SevenNet-l3i5 (machine-learned potential) predicts that Ba₃GaO in Pm-3m has a unit cell volume (Z = 1) of 167.1 Å³ and a volume per atom of 33.43 Å³.
GGA-PBEsol gives SnGe3Si2N8 in Imm2 a unit cell volume of 278.6 Å³, a number of formula units Z of 2 and a volume per atom of 9.952 Å³.
HSE06 gives Ru₃WO₈ in Immm a volume of the unit cell of 255.0 Å³ and a number of atoms in the cell of 24.
PET-OMAD-S (machine-learned potential) gives WRe in Pm-3m a conventional cell volume of 30.32 Å³ and a number of atoms in the cell of 2.
WC gives zinc-blende beryllia a cell volume of 55.86 Å³ and a number of atoms in the cell of 8.
r²SCAN predicts that VCrB2 in C2/m has a unit-cell volume of 137.5 Å³ and a number of formula units Z of 4.
rev-vdW-DF2 gives Sb₄As₂TeS₃ in Cm a volume of the conventional unit cell of 518.7 Å³ and a number of formula units Z of 2.
HSE12s predicts that La₃Cu₂ in Fmmm has a cell volume (Z = 4) of 567.3 Å³ and a volume per atom of 28.36 Å³.